Computed values

Sr2Rh4SnBi3 [P-4m2] / DFT-r2SCAN / DOS at EF with SOC: 0.58 per eV per atom
hcp Re / DFT-r2SCAN / DOS at EF with SOC: 0.64 per eV per atom
FeIrAl₂ [Fm-3m] / DFT-r2SCAN / DOS at EF with SOC: 0.62 per eV per atom / binding energy per atom relative to free atoms (SOC included): 5.17 eV atom⁻¹
LaY₅Te₆ [C2/m] / r2SCAN+rVV10 / DOS at EF with SOC: 0.55 per eV per atom
WPd₇Pt₄ [P-1] / DFT-r2SCAN / DOS at EF with SOC: 0.84 per eV per atom
TiPdPt2 [P4/mmm] / DFT-r2SCAN / DOS at EF with SOC: 0.21 per eV per atom
Zr₄GeSb₇ [Pm] / DFT-r2SCAN / DOS at EF with SOC: 0.26 per eV per atom
ZrNbW₄ [F-43m] / DFT-r2SCAN / DOS at EF with SOC: 0.47 per eV per atom / binding energy per atom relative to free atoms (SOC included): 7.08 eV atom⁻¹
Cu₂HgSnS₄ [Pmn2₁] / DFT-r2SCAN / DOS at EF with SOC: 0.002 per eV per atom
Sb₂TeSe₅ [Cmcm] / r2SCAN+rVV10 / DOS at EF with SOC: 0.17 per eV per atom
La₂AgAu₃Al₄ [P-4m2] / DFT-r2SCAN / DOS at EF with SOC: 0.53 per eV per atom
Y4AuGa12 [Im-3m] / DFT-r2SCAN / DOS at EF with SOC: 0.30 per eV per atom
Ta₂Nb₅Mo₄ [C2/m] / DFT-r2SCAN / DOS at EF with SOC: 0.79 per eV per atom
Ca₂LaAu₃ [P4/mmm] / DFT-r2SCAN / DOS at EF with SOC: 0.62 per eV per atom
MnPt₃Ga [C2/c] / DFT-r2SCAN / DOS at EF with SOC: 0.36 per eV per atom
Hf₃Zr₅N₂ [Ibam] / DFT-r2SCAN / DOS at EF with SOC: 0.83 per eV per atom / binding energy per atom relative to free atoms (SOC included): 6.29 eV atom⁻¹
Ca2Cu4AuAs3 [P-4m2] / DFT-r2SCAN / DOS at EF with SOC: 0.32 per eV per atom
Sr₂YHfAs₄ [P2/m] / r2SCAN+rVV10 / DOS at EF with SOC: 0.34 per eV per atom
Pt₂GeBi₃ [Pm] / r2SCAN+rVV10 / DOS at EF with SOC: 0.28 per eV per atom
Y₂BiO₂ [I4/mmm] / DFT-r2SCAN / DOS at EF with SOC: 0.13 per eV per atom
Ag₈InSn₂ [C2/m] / DFT-r2SCAN / DOS at EF with SOC: 0.29 per eV per atom
Ca2RhSn2 [C2/m] / DFT-r2SCAN / DOS at EF with SOC: 0.59 per eV per atom
Zr₂Ir₃Sn₂ [R3m] / DFT-r2SCAN / DOS at EF with SOC: 0.55 per eV per atom
LaZr₂Ir₂ [I4/mmm] / DFT-r2SCAN / DOS at EF with SOC: 0.74 per eV per atom / binding energy per atom relative to free atoms (SOC included): 6.42 eV atom⁻¹
Tl5Te3 [I4/mcm] / r2SCAN+rVV10 / DOS at EF with SOC: 0.34 per eV per atom
Pa2AgAl3 [P63/mmc] / DFT-r2SCAN / DOS at EF with SOC: 0.92 per eV per atom
Ba₂GeSbSe₅ [Cmc2₁] / r2SCAN+rVV10 / DOS at EF with SOC: 0.09 per eV per atom
Rh₃Pt₃B₂ [Cmcm] / DFT-r2SCAN / DOS at EF with SOC: 0.66 per eV per atom / binding energy per atom relative to free atoms (SOC included): 5.67 eV atom⁻¹
Ti₄PtBi₂ [I4/mcm] / DFT-r2SCAN / DOS at EF with SOC: 0.56 per eV per atom
Sr₃Pd₃Sn [Cmcm] / DFT-r2SCAN / DOS at EF with SOC: 0.50 per eV per atom
MgRuIrSb [F-43m] / DFT-r2SCAN / DOS at EF with SOC: 0.33 per eV per atom
Nb4Sn3 [I4/mmm] / DFT-r2SCAN / DOS at EF with SOC: 0.67 per eV per atom